DFT results

r²SCAN gives orthorhombic KAlO$_2$ (remark: without LO-TO splitting) a highest phonon wavenumber at q = 0 (without LO–TO splitting) of 925 1/cm.
r²SCAN predicts that Mg$_3$BN$_3$ in P4/mmm has an average Mg vibrational frequency ω$_{av}$ of 304 1/cm, an average B vibrational frequency ω$_{av}$ of 774 1/cm and an average N vibrational frequency ω$_{av}$ of 525 1/cm.
r2SCAN+rVV10 gives the (100) surface of BaCl2 in P42/mnm a surface ionisation energy of 6.4 eV.
r²SCAN predicts that ordered Ba$_{0.2}$Sr$_{0.8}$ in R$\bar{3}$m has a volume per atom of 59 A^3/atom.